Formula & Symmetry & Method & Energy above hull [meV/atom] & Cohesive energy [eV/atom] & Density [g/cm³] \\
\hline
monoclinic LiZn2GaCl6 & C2/c & r2SCAN+rVV10 & 88 & 2.98 & 2.80 \\